Computed values

ZrCoB4 (Pbam, no. 55) / r²SCAN / cell volume 209.0 Å³ / number of formula units Z 4
delafossite CuInO2 (R-3m) / r2SCAN+U / cell volume (hexagonal axes) 164.4 Å³ / number of formula units Z 3 / volume per atom 13.70 Å³
Rb2AgFeBr6 (Fm-3m, no. 225) / r2SCAN+U+rVV10 / cell volume 1200 Å³ / number of formula units Z 4
Cd2SnSiAs4 (I-42m) / r2SCAN+rVV10 / cell volume 411.8 Å³ / number of formula units Z 2
RuIr7 (Fm-3m, no. 225) / PET-OMat-S (machine-learned potential) / cell volume 461.0 Å³ / number of formula units Z 4
SnPbHf2O6 (Amm2, no. 38) / r²SCAN / cell volume (20 atoms) 286.1 Å³
LiRhO2 (R-3m, no. 166) / SevenNet-l3i5 (machine-learned potential) / cell volume (hexagonal axes, 12 atoms) 143.9 Å³
Pd6AuZn (Fm-3m, no. 225) / r²SCAN / cell volume 480.6 Å³ / number of atoms in the cell 32